First-principles data

Formula	Space group	Theory	Result
CaGeN₃NaSr	#12	HSE	calculated E_g^dir 3.13 eV
IrNiScZn	#47	r²SCAN	real relative permittivity (n² − k²) at 633 nm -9.4; optical dielectric constant (imaginary part, 633 nm) 33